Calculated properties

Task: estimate the HSE06 + SOC result for conduction electrons in KYGeS₄ (space group P2₁).
Answer: Seebeck coefficient S at T = 900 K and doping concentration 1e+18 cm⁻³ -716 μV/K, Seebeck coefficient S at T = 900 K and doping concentration 1e+19 cm⁻³ -518 μV/K, Seebeck coefficient S at T = 900 K and doping concentration 1e+20 cm⁻³ -320 μV/K and Seebeck coefficient S at T = 900 K and doping concentration 1e+21 cm⁻³ -126 μV/K

Task: estimate the r2SCAN + SOC result for holes in rock-salt MgSe (space group Fm-3m).
Answer: Seebeck coefficient S at T = 900 K and doping concentration 1e+18 cm⁻³ 738 μV/K, Seebeck coefficient S at T = 900 K and doping concentration 1e+19 cm⁻³ 540 μV/K, Seebeck coefficient S at T = 900 K and doping concentration 1e+20 cm⁻³ 345 μV/K and Seebeck coefficient S at T = 900 K and doping concentration 1e+21 cm⁻³ 172 μV/K

Q: What does r2SCAN + SOC give for conduction electrons in In₇GeIrO₈ (space group F4̄3m) (remark: The undoped crystal's own electrons and holes change the coefficient by 10 μV/K or more up to 10¹⁸ per cm³ at 900 K, and the second set's often at heavier doping and lower temperature too. Those values hang on the gap, and on giving electrons and holes the same relaxation time. r2SCAN usually makes a gap too narrow. HSE06 gives these bands a gap of 1.29 eV)?
A: The Seebeck coefficient S at T = 900 K and doping concentration 1e+18 cm⁻³ is -312 μV/K, the Seebeck coefficient S at T = 900 K and doping concentration 1e+19 cm⁻³ is -200 μV/K and the Seebeck coefficient S at T = 900 K and doping concentration 1e+20 cm⁻³ is -75 μV/K.

Task: estimate the HSE06 + SOC result for conduction electrons in Tl₃BSe₃ (space group P2₁/m).
Answer: Seebeck coefficient S at T = 900 K and doping concentration 1e+18 cm⁻³ -615 μV/K, Seebeck coefficient S at T = 900 K and doping concentration 1e+19 cm⁻³ -429 μV/K, Seebeck coefficient S at T = 900 K and doping concentration 1e+20 cm⁻³ -238 μV/K and Seebeck coefficient S at T = 900 K and doping concentration 1e+21 cm⁻³ -81 μV/K

Task: estimate the r2SCAN + SOC result for conduction electrons in lanthanum diselenide (LaSe₂) (space group P4/nmm) (remark: The undoped crystal's own electrons and holes change the coefficient by 10 μV/K or more up to 10²¹ per cm³ at 300 K, up to 10²¹ at 600 K and up to 10²¹ at 900 K, and the second set's often at heavier doping and lower temperature too. Those values, of which some even have their sign reversed, hang on the overlap, and on giving electrons and holes the same relaxation time. r2SCAN can close a real gap).
Answer: Seebeck coefficient S at T = 900 K and doping concentration 1e+20 cm⁻³ 3 μV/K and Seebeck coefficient S at T = 900 K and doping concentration 1e+21 cm⁻³ 5 μV/K

Task: estimate the HSE06 + SOC result for p-type conduction in stannite Cu₂HgSnTe₄.
Answer: Seebeck coefficient S at T = 900 K and doping concentration 1e+18 cm⁻³ -76 μV/K, Seebeck coefficient S at T = 900 K and doping concentration 1e+19 cm⁻³ 38 μV/K, Seebeck coefficient S at T = 900 K and doping concentration 1e+20 cm⁻³ 190 μV/K and Seebeck coefficient S at T = 900 K and doping concentration 1e+21 cm⁻³ 81 μV/K

Q: What does HSE06 + SOC give for p-type conduction in CuAlOSe (space group P4/nmm)?
A: The Seebeck coefficient S at T = 900 K and doping concentration 1e+18 cm⁻³ is 64 μV/K, the Seebeck coefficient S at T = 900 K and doping concentration 1e+19 cm⁻³ is 65 μV/K, the Seebeck coefficient S at T = 900 K and doping concentration 1e+20 cm⁻³ is 73 μV/K and the Seebeck coefficient S at T = 900 K and doping concentration 1e+21 cm⁻³ is 102 μV/K.

Q: What does r2SCAN + SOC give for conduction electrons in Ta₃B₂ (space group P4/mbm) (remark: The undoped crystal's own electrons and holes change the coefficient by 10 μV/K or more up to 10²¹ per cm³ at 300 K, up to 10²¹ at 600 K and up to 10²¹ at 900 K, and the second set's often at heavier doping and lower temperature too. Those values, of which some even have their sign reversed, hang on the overlap, and on giving electrons and holes the same relaxation time. r2SCAN can close a real gap)?
A: The Seebeck coefficient S at T = 900 K and doping concentration 1e+18 cm⁻³ is 15 μV/K, the Seebeck coefficient S at T = 900 K and doping concentration 1e+19 cm⁻³ is 15 μV/K, the Seebeck coefficient S at T = 900 K and doping concentration 1e+20 cm⁻³ is 15 μV/K and the Seebeck coefficient S at T = 900 K and doping concentration 1e+21 cm⁻³ is 16 μV/K.

Q: What does HSE06 + SOC give for electrons in ZrTiO4 (space group P2/c)?
A: The Seebeck coefficient S at T = 900 K and doping concentration 1e+18 cm⁻³ is -816 μV/K, the Seebeck coefficient S at T = 900 K and doping concentration 1e+19 cm⁻³ is -618 μV/K, the Seebeck coefficient S at T = 900 K and doping concentration 1e+20 cm⁻³ is -420 μV/K and the Seebeck coefficient S at T = 900 K and doping concentration 1e+21 cm⁻³ is -226 μV/K.

Q: What does r2SCAN + SOC give for holes in In2HfS3 (space group P21/m) (remark: The undoped crystal's own electrons and holes change the coefficient by 10 μV/K or more up to 10¹⁹ per cm³ at 300 K, up to 10²⁰ at 600 K and up to 10²⁰ at 900 K, and the second set's often at heavier doping and lower temperature too. Those values, of which some even have their sign reversed, hang on the gap, and on giving electrons and holes the same relaxation time. r2SCAN usually makes a gap too narrow. HSE06 gives these bands a gap of 0.11 eV)?
A: The Seebeck coefficient S at T = 900 K and doping concentration 1e+18 cm⁻³ is -33 μV/K, the Seebeck coefficient S at T = 900 K and doping concentration 1e+19 cm⁻³ is -22 μV/K, the Seebeck coefficient S at T = 900 K and doping concentration 1e+20 cm⁻³ is 62 μV/K and the Seebeck coefficient S at T = 900 K and doping concentration 1e+21 cm⁻³ is 35 μV/K.

Q: What does HSE06 + SOC give for conduction electrons in ilmenite-type TiSnO₃?
A: The Seebeck coefficient S at T = 900 K and doping concentration 1e+18 cm⁻³ is -816 μV/K, the Seebeck coefficient S at T = 900 K and doping concentration 1e+19 cm⁻³ is -617 μV/K, the Seebeck coefficient S at T = 900 K and doping concentration 1e+20 cm⁻³ is -419 μV/K and the Seebeck coefficient S at T = 900 K and doping concentration 1e+21 cm⁻³ is -219 μV/K.

Task: estimate the r2SCAN + SOC result for conduction electrons in TbPdAs (space group Pnma) (remark: The undoped crystal's own electrons and holes change the coefficient by 10 μV/K or more up to 10¹⁹ per cm³ at 300 K, up to 10²⁰ at 600 K and up to 10²⁰ at 900 K, and the second set's often at heavier doping and lower temperature too. Those values hang on the overlap, and on giving electrons and holes the same relaxation time. r2SCAN can close a real gap. In the DFT code and without spin-orbit coupling, HSE06 gives these bands no gap).
Answer: Seebeck coefficient S at T = 900 K and doping concentration 1e+18 cm⁻³ -22 μV/K, Seebeck coefficient S at T = 900 K and doping concentration 1e+19 cm⁻³ -29 μV/K, Seebeck coefficient S at T = 900 K and doping concentration 1e+20 cm⁻³ -90 μV/K and Seebeck coefficient S at T = 900 K and doping concentration 1e+21 cm⁻³ -116 μV/K

Task: estimate the HSE06 + SOC result for p-type conduction in LaAg₂BiS₄ (space group P2/m).
Answer: Seebeck coefficient S at T = 900 K and doping concentration 1e+18 cm⁻³ 652 μV/K, Seebeck coefficient S at T = 900 K and doping concentration 1e+19 cm⁻³ 475 μV/K, Seebeck coefficient S at T = 900 K and doping concentration 1e+20 cm⁻³ 282 μV/K and Seebeck coefficient S at T = 900 K and doping concentration 1e+21 cm⁻³ 102 μV/K

Task: estimate the HSE06 + SOC result for conduction electrons in Rb₂(N₃)I (space group P4/mbm).
Answer: Seebeck coefficient S at T = 900 K and doping concentration 1e+18 cm⁻³ -626 μV/K, Seebeck coefficient S at T = 900 K and doping concentration 1e+19 cm⁻³ -428 μV/K, Seebeck coefficient S at T = 900 K and doping concentration 1e+20 cm⁻³ -233 μV/K and Seebeck coefficient S at T = 900 K and doping concentration 1e+21 cm⁻³ -78 μV/K

Task: estimate the HSE06 + SOC result for p-type conduction in lead sulphide (PbS) (space group Pnma).
Answer: Seebeck coefficient S at T = 900 K and doping concentration 1e+18 cm⁻³ 670 μV/K, Seebeck coefficient S at T = 900 K and doping concentration 1e+19 cm⁻³ 474 μV/K, Seebeck coefficient S at T = 900 K and doping concentration 1e+20 cm⁻³ 286 μV/K and Seebeck coefficient S at T = 900 K and doping concentration 1e+21 cm⁻³ 142 μV/K

Task: estimate the r2SCAN + SOC result for conduction electrons in zirconium pyroarsenate (ZrAs₂O₇) (space group C2/c).
Answer: Seebeck coefficient S at T = 900 K and doping concentration 1e+18 cm⁻³ -712 μV/K, Seebeck coefficient S at T = 900 K and doping concentration 1e+19 cm⁻³ -514 μV/K, Seebeck coefficient S at T = 900 K and doping concentration 1e+20 cm⁻³ -317 μV/K and Seebeck coefficient S at T = 900 K and doping concentration 1e+21 cm⁻³ -129 μV/K

Q: What does r2SCAN + SOC give for p-type conduction in aluminate sodalite Ca₄Al₆O₁₂S (remark: The holes are so heavy that they may hop rather than move in bands, which the calculation assumes)?
A: The Seebeck coefficient S at T = 900 K and doping concentration 1e+18 cm⁻³ is 830 μV/K, the Seebeck coefficient S at T = 900 K and doping concentration 1e+19 cm⁻³ is 632 μV/K, the Seebeck coefficient S at T = 900 K and doping concentration 1e+20 cm⁻³ is 434 μV/K and the Seebeck coefficient S at T = 900 K and doping concentration 1e+21 cm⁻³ is 231 μV/K.

Q: What does HSE06 + SOC give for p-type conduction in ordered InAs₀.₂₅P₀.₇₅ (space group Amm2)?
A: The Seebeck coefficient S at T = 900 K and doping concentration 1e+18 cm⁻³ is 648 μV/K, the Seebeck coefficient S at T = 900 K and doping concentration 1e+19 cm⁻³ is 454 μV/K, the Seebeck coefficient S at T = 900 K and doping concentration 1e+20 cm⁻³ is 265 μV/K and the Seebeck coefficient S at T = 900 K and doping concentration 1e+21 cm⁻³ is 109 μV/K.

Q: What does HSE06 + SOC give for holes in Pt5InP (space group P4/mmm)?
A: The Seebeck coefficient S at T = 900 K and doping concentration 1e+18 cm⁻³ is -3 μV/K, the Seebeck coefficient S at T = 900 K and doping concentration 1e+19 cm⁻³ is -3 μV/K, the Seebeck coefficient S at T = 900 K and doping concentration 1e+20 cm⁻³ is -2 μV/K and the Seebeck coefficient S at T = 900 K and doping concentration 1e+21 cm⁻³ is 5 μV/K.

Q: What does HSE06 + SOC give for p-type conduction in Li₇Ge₂ (space group Cmmm)?
A: The Seebeck coefficient S at T = 900 K and doping concentration 1e+18 cm⁻³ is -8 μV/K, the Seebeck coefficient S at T = 900 K and doping concentration 1e+19 cm⁻³ is -8 μV/K, the Seebeck coefficient S at T = 900 K and doping concentration 1e+20 cm⁻³ is -8 μV/K and the Seebeck coefficient S at T = 900 K and doping concentration 1e+21 cm⁻³ is -11 μV/K.

Q: What does HSE06 + SOC give for conduction electrons in Cu₄Mo₅O₁₇ (space group P1̄) (remark: The electrons are so heavy that they may hop rather than move in bands, which the calculation assumes)?
A: The Seebeck coefficient S at T = 900 K and doping concentration 1e+18 cm⁻³ is -780 μV/K, the Seebeck coefficient S at T = 900 K and doping concentration 1e+19 cm⁻³ is -585 μV/K, the Seebeck coefficient S at T = 900 K and doping concentration 1e+20 cm⁻³ is -387 μV/K and the Seebeck coefficient S at T = 900 K and doping concentration 1e+21 cm⁻³ is -192 μV/K.

Q: What does r2SCAN + SOC give for conduction electrons in Hg₂CdTe₂S (space group Cmc2₁) (remark: The undoped crystal's own electrons and holes change the coefficient by 10 μV/K or more up to 10¹⁸ per cm³ at 600 K and up to 10¹⁹ at 900 K, and the second set's often at heavier doping and lower temperature too. Those values hang on the gap, and on giving electrons and holes the same relaxation time. r2SCAN usually makes a gap too narrow. HSE06 gives these bands a gap of 0.47 eV)?
A: The Seebeck coefficient S at T = 900 K and doping concentration 1e+18 cm⁻³ is -106 μV/K and the Seebeck coefficient S at T = 900 K and doping concentration 1e+19 cm⁻³ is -105 μV/K.

Task: estimate the HSE06 + SOC result for conduction electrons in SrSnTa₂O₇ (space group I4̄m2).
Answer: Seebeck coefficient S at T = 900 K and doping concentration 1e+18 cm⁻³ -597 μV/K, Seebeck coefficient S at T = 900 K and doping concentration 1e+19 cm⁻³ -400 μV/K, Seebeck coefficient S at T = 900 K and doping concentration 1e+20 cm⁻³ -209 μV/K and Seebeck coefficient S at T = 900 K and doping concentration 1e+21 cm⁻³ -53 μV/K

Task: estimate the r2SCAN + SOC result for conduction electrons in barium indate (Ba₂In₂O₅) (space group P4/mmm) (remark: The undoped crystal's own electrons and holes change the coefficient by 10 μV/K or more up to 10¹⁸ per cm³ at 900 K, and the second set's often at heavier doping and lower temperature too. Those values hang on the gap, and on giving electrons and holes the same relaxation time. r2SCAN usually makes a gap too narrow. HSE06 gives these bands a gap of 1.45 eV).
Answer: Seebeck coefficient S at T = 900 K and doping concentration 1e+18 cm⁻³ -338 μV/K, Seebeck coefficient S at T = 900 K and doping concentration 1e+19 cm⁻³ -257 μV/K and Seebeck coefficient S at T = 900 K and doping concentration 1e+20 cm⁻³ -101 μV/K

Q: What does r2SCAN + SOC give for conduction electrons in yttrium orthoaluminate (YAlO₃) (space group R3̄c)?
A: The Seebeck coefficient S at T = 900 K and doping concentration 1e+18 cm⁻³ is -751 μV/K, the Seebeck coefficient S at T = 900 K and doping concentration 1e+19 cm⁻³ is -553 μV/K, the Seebeck coefficient S at T = 900 K and doping concentration 1e+20 cm⁻³ is -356 μV/K and the Seebeck coefficient S at T = 900 K and doping concentration 1e+21 cm⁻³ is -169 μV/K.

Q: What does r2SCAN + SOC give for p-type conduction in HfSnO₃ (space group R3̄)?
A: The Seebeck coefficient S at T = 900 K and doping concentration 1e+18 cm⁻³ is 567 μV/K, the Seebeck coefficient S at T = 900 K and doping concentration 1e+19 cm⁻³ is 370 μV/K, the Seebeck coefficient S at T = 900 K and doping concentration 1e+20 cm⁻³ is 184 μV/K and the Seebeck coefficient S at T = 900 K and doping concentration 1e+21 cm⁻³ is 54 μV/K.

Task: estimate the r2SCAN + SOC result for conduction electrons in Ag₂SnTeS₂ (space group Imm2) (remark: The undoped crystal's own electrons and holes change the coefficient by 10 μV/K or more up to 10¹⁸ per cm³ at 600 K and up to 10¹⁹ at 900 K, and the second set's often at heavier doping and lower temperature too. Those values hang on the gap, and on giving electrons and holes the same relaxation time. r2SCAN usually makes a gap too narrow. HSE06 gives these bands a gap of 0.94 eV).
Answer: Seebeck coefficient S at T = 900 K and doping concentration 1e+18 cm⁻³ -162 μV/K, Seebeck coefficient S at T = 900 K and doping concentration 1e+19 cm⁻³ -201 μV/K and Seebeck coefficient S at T = 900 K and doping concentration 1e+20 cm⁻³ -140 μV/K

Q: What does r2SCAN + SOC give for conduction electrons in BaYSe₂F (space group P4/mmm)?
A: The Seebeck coefficient S at T = 900 K and doping concentration 1e+18 cm⁻³ is -547 μV/K, the Seebeck coefficient S at T = 900 K and doping concentration 1e+19 cm⁻³ is -351 μV/K and the Seebeck coefficient S at T = 900 K and doping concentration 1e+20 cm⁻³ is -172 μV/K.

Task: estimate the r2SCAN + SOC result for p-type conduction in LiBiPd₂O₄ (space group P4/nmm) (remark: The undoped crystal's own electrons and holes change the coefficient by 10 μV/K or more up to 10¹⁸ per cm³ at 600 K and up to 10¹⁹ at 900 K, and the second set's often at heavier doping and lower temperature too. Those values, of which some even have their sign reversed, hang on the gap, and on giving electrons and holes the same relaxation time. r2SCAN usually makes a gap too narrow. HSE06 gives these bands a gap of 1.66 eV).
Answer: Seebeck coefficient S at T = 900 K and doping concentration 1e+18 cm⁻³ -87 μV/K, Seebeck coefficient S at T = 900 K and doping concentration 1e+19 cm⁻³ 315 μV/K, Seebeck coefficient S at T = 900 K and doping concentration 1e+20 cm⁻³ 250 μV/K and Seebeck coefficient S at T = 900 K and doping concentration 1e+21 cm⁻³ 107 μV/K

Task: estimate the HSE06 + SOC result for p-type conduction in Sc₃GaC (space group Pm3̄m).
Answer: Seebeck coefficient S at T = 900 K and doping concentration 1e+18 cm⁻³ -11 μV/K, Seebeck coefficient S at T = 900 K and doping concentration 1e+19 cm⁻³ -8 μV/K, Seebeck coefficient S at T = 900 K and doping concentration 1e+20 cm⁻³ 15 μV/K and Seebeck coefficient S at T = 900 K and doping concentration 1e+21 cm⁻³ 99 μV/K

Task: estimate the HSE06 + SOC result for p-type conduction in C₆H₆N₄O₃Pb (space group P1̄).
Answer: Seebeck coefficient S at T = 900 K and doping concentration 1e+18 cm⁻³ 773 μV/K, Seebeck coefficient S at T = 900 K and doping concentration 1e+19 cm⁻³ 574 μV/K, Seebeck coefficient S at T = 900 K and doping concentration 1e+20 cm⁻³ 375 μV/K and Seebeck coefficient S at T = 900 K and doping concentration 1e+21 cm⁻³ 174 μV/K

Task: estimate the HSE06 + SOC result for holes in Li2SiF6 (space group P321) (remark: The holes are so heavy that they may hop rather than move in bands, which the calculation assumes).
Answer: Seebeck coefficient S at T = 900 K and doping concentration 1e+18 cm⁻³ 918 μV/K, Seebeck coefficient S at T = 900 K and doping concentration 1e+19 cm⁻³ 720 μV/K, Seebeck coefficient S at T = 900 K and doping concentration 1e+20 cm⁻³ 521 μV/K and Seebeck coefficient S at T = 900 K and doping concentration 1e+21 cm⁻³ 323 μV/K